DFT-r2SCAN run on tetragonal Pt4Pd3Rh (I4/mmm) finished: average imaginary part of the interband relative permittivity (800–2500 nm) = 64
DFT-r2SCAN run on hexagonal AuEuAs (P63/mmc) finished: average imaginary part of the interband relative permittivity (800–2500 nm) = 15
DFT-r2SCAN run on La4Pt7 (C222) finished: average imaginary part of the interband relative permittivity (800–2500 nm) = 29
DFT-r2SCAN run on orthorhombic AlRu4Mn3 (Pmmm) finished: average imaginary part of the interband relative permittivity (800–2500 nm) = 53
DFT-r2SCAN run on monoclinic VNb2C2 (C2/m) finished: average imaginary part of the interband relative permittivity (800–2500 nm) = 36
DFT-r2SCAN run on tetragonal GaAu6Ag (P4/mmm) finished: average imaginary part of the interband relative permittivity (800–2500 nm) = 26
DFT-r2SCAN run on hexagonal Al3Au2NiZr3 (P-62m) finished: average imaginary part of the interband relative permittivity (800–2500 nm) = 42
r2SCAN+rVV10 run on La6IrSe3S2 (C2/m) finished: average imaginary part of the interband relative permittivity (800–2500 nm) = 21
DFT-r2SCAN run on rhombohedral AgCuPd2 (R3m) finished: average imaginary part of the interband relative permittivity (800–2500 nm) = 25
DFT-r2SCAN run on InNb2S4 (Imm2) finished: average imaginary part of the interband relative permittivity (800–2500 nm) = 4.7
DFT-r2SCAN run on Zr2NbC3 (Pnma) finished: average imaginary part of the interband relative permittivity (800–2500 nm) = 11
DFT-r2SCAN run on orthorhombic CuFe2Ge2 (Pmma) finished: average imaginary part of the interband relative permittivity (800–2500 nm) = 30
DFT-r2SCAN run on Ca2AuZn4Ge3 (P-4m2) finished: average imaginary part of the interband relative permittivity (800–2500 nm) = 18
DFT-r2SCAN run on orthorhombic PtCoMnNb (Pmmm) finished: average imaginary part of the interband relative permittivity (800–2500 nm) = 24
r2SCAN+rVV10 run on rhombohedral BiY2Se (R-3m) finished: average imaginary part of the interband relative permittivity (800–2500 nm) = 9.2
r2SCAN+rVV10 run on trigonal Au2ScRbSb2 (P-3m1) finished: average imaginary part of the interband relative permittivity (800–2500 nm) = 8.0
DFT-r2SCAN run on tetragonal Ir2Rh4Sc2B (I4/mmm) finished: average imaginary part of the interband relative permittivity (800–2500 nm) = 40
DFT-r2SCAN run on tetragonal InCo4Dy7Ge12 (P4/m) finished: average imaginary part of the interband relative permittivity (800–2500 nm) = 27
DFT-r2SCAN run on orthorhombic In2PdZr (Cmcm) finished: average imaginary part of the interband relative permittivity (800–2500 nm) = 28
DFT-r2SCAN run on tetragonal Sn4AuPd15 (P4/mmm) finished: average imaginary part of the interband relative permittivity (800–2500 nm) = 56
DFT-r2SCAN run on monoclinic Al2GaAu8 (C2/m) finished: average imaginary part of the interband relative permittivity (800–2500 nm) = 49
DFT-r2SCAN run on tetragonal AlMn5V4 (P4/mmm) finished: average imaginary part of the interband relative permittivity (800–2500 nm) = 24
DFT-r2SCAN run on orthorhombic GaZrHf2N (Cmcm) finished: average imaginary part of the interband relative permittivity (800–2500 nm) = 20
DFT-r2SCAN run on Ag4Au3Sn2 (C2/m) finished: average imaginary part of the interband relative permittivity (800–2500 nm) = 62